Calculated properties

NaSi3BO8 (P-1) (at 600 K) was studied in DFT-r2SCAN, where its wavenumber below which vibrational modes carry 50% of the heat current equals 73 cm-1 and its wavenumber below which vibrational modes carry 90% of the heat current equals 519 cm-1.
Within DFT-r2SCAN, Ga3SiCN3 (Pm) (at a temperature of 600 K) is found to have a wavenumber below which vibrational modes carry 50% of the heat current of 89 cm-1 and a wavenumber below which vibrational modes carry 90% of the heat current of 205 cm-1.
CaB4S7 (Pmn21) (at 300 K) was studied in DFT-r2SCAN, where its wavenumber below which vibrational modes carry 50% of the heat current equals 134 cm-1 and its wavenumber below which vibrational modes carry 90% of the heat current equals 345 cm-1.
Within DFT-r2SCAN, Mn2CaAs2 (P-3m1) (at a temperature of 600 K) is found to have a wavenumber below which vibrational modes carry 50% of the heat current of 67 cm-1 and a wavenumber below which vibrational modes carry 90% of the heat current of 134 cm-1.
AgInCr4Se8 (F-43m) (at 300 K) was studied in DFT-r2SCAN, where its wavenumber below which vibrational modes carry 50% of the heat current equals 33 cm-1 and its wavenumber below which vibrational modes carry 90% of the heat current equals 97 cm-1.
Fe3TeO8 (P2) (at a temperature of 600 K) was studied in r²SCAN+U, where its wavenumber below which vibrational modes carry 50% of the heat current equals 83 cm-1 and its wavenumber below which vibrational modes carry 90% of the heat current equals 227 cm-1.
RuLaCa2O6 (P-1) (at a temperature of 300 K) was studied in DFT-r2SCAN, where its wavenumber below which vibrational modes carry 50% of the heat current equals 54 cm-1 and its wavenumber below which vibrational modes carry 90% of the heat current equals 184 cm-1.
La3BO3S3 (P-1) (at a temperature of 300 K) was studied in DFT-r2SCAN, where its wavenumber below which vibrational modes carry 50% of the heat current equals 45 cm-1 and its wavenumber below which vibrational modes carry 90% of the heat current equals 115 cm-1.
Within DFT-r2SCAN, Cr2S3 (P2_1/m) (at a temperature of 300 K) is found to have a wavenumber below which vibrational modes carry 50% of the heat current of 77 cm-1 and a wavenumber below which vibrational modes carry 90% of the heat current of 157 cm-1.
GaCdSbTe (R3m) (at a temperature of 300 K) was studied in r²SCAN+rVV10, where its wavenumber below which vibrational modes carry 50% of the heat current equals 38 cm-1 and its wavenumber below which vibrational modes carry 90% of the heat current equals 80 cm-1.
Within r²SCAN+rVV10, AgCuPSe4 (I-4) (at 300 K) is found to have a wavenumber below which vibrational modes carry 50% of the heat current of 25 cm-1 and a wavenumber below which vibrational modes carry 90% of the heat current of 85 cm-1.
MnZn2CuSe4 (I-42m) (at a temperature of 300 K) was studied in DFT-r2SCAN, where its wavenumber below which vibrational modes carry 50% of the heat current equals 36 cm-1 and its wavenumber below which vibrational modes carry 90% of the heat current equals 85 cm-1.
Within DFT-r2SCAN, Ga2CaSe2S2 (Cccm) (at a temperature of 300 K) is found to have a wavenumber below which vibrational modes carry 50% of the heat current of 55 cm-1 and a wavenumber below which vibrational modes carry 90% of the heat current of 247 cm-1.
Within r²SCAN+rVV10, TmOI (P4/nmm) (at 300 K) is found to have a wavenumber below which vibrational modes carry 50% of the heat current of 61 cm-1 and a wavenumber below which vibrational modes carry 90% of the heat current of 413 cm-1.
Within r²SCAN+rVV10, In5AuTe8 (C2) (at a temperature of 600 K) is found to have a wavenumber below which vibrational modes carry 50% of the heat current of 18 cm-1 and a wavenumber below which vibrational modes carry 90% of the heat current of 55 cm-1.
HgZnSe2 (I-42d) (at 300 K) was studied in r²SCAN+rVV10, where its wavenumber below which vibrational modes carry 50% of the heat current equals 34 cm-1 and its wavenumber below which vibrational modes carry 90% of the heat current equals 97 cm-1.